Calculated properties

BiSc8SbTe6 (Fmm2) (-2% [010] uniaxial strain) was studied in r²SCAN, where its longest distance from Bi to its first shell of neighbours equals 2.975 Å and its mean transverse strain equals 0.805 %.